BaMg4Mn6O15 in Im-3m was studied in r2SCAN+U, where its isochoric heat capacity (50 K) equals 52 J/(mol K), its isochoric heat capacity (100 K) equals 156 J/(mol K), its isochoric heat capacity (200 K) equals 374 J/(mol K), its isochoric heat capacity (298 K) equals 491 J/(mol K), its isochoric heat capacity (600 K) equals 603 J/(mol K) and its isochoric heat capacity (1000 K) equals 632 J/(mol K).

Within PBEsol+DMFT, HfNi2P2 in I4/mmm is found to have an electronic heat capacity coefficient γ of 3.480 mJ/(mol K²).

Within PBEsol+DMFT, ordered Ca2IrCoAl0.5Ga0.5 in C2, no. 5 is found to have an electronic heat capacity coefficient γ of 24.005 mJ/(mol K²).

Within r2SCAN, MnPd3Al2 in P4/mmm, no. 123 is found to have an energy above hull of 18 meV/atom, a cohesive energy of 4.57 eV/atom, a states at Fermi level of 0.34 per eV per atom, an unenhanced Sommerfeld coefficient of 4.80 mJ/(mol K²) and a density of 8.18 g/cm³.

HfMo3N4 in Pm-3m, no. 221 (with the lattice vectors of HfTi3N4) was studied in PBEsol+DMFT, where its electronic heat capacity coefficient γ equals 15.792 mJ/(mol K²).

Within r2SCAN, Hf2GeN in P6_3/mmc, no. 194 is found to have an energy above hull of 119 meV/atom, a cohesive energy of 6.53 eV/atom, a states at Fermi level of 0.34 per eV per atom, an unenhanced Sommerfeld coefficient of 3.16 mJ/(mol K²), a density of 12.13 g/cm³ and a formation energy with spin-orbit coupling of -1.185 eV/atom.

Within PBEsol+DMFT, Ta2Co3Al in Cmmm, no. 65 is found to have an electronic heat capacity coefficient γ of 20.196 mJ/(mol K²).

Within r2SCAN, V3C in Pmmn is found to have an energy above hull of 60 meV/atom, a cohesive energy of 5.78 eV/atom, a states at Fermi level of 0.56 per eV per atom, an unenhanced Sommerfeld coefficient of 5.32 mJ/(mol K²) and a density of 5.94 g/cm³.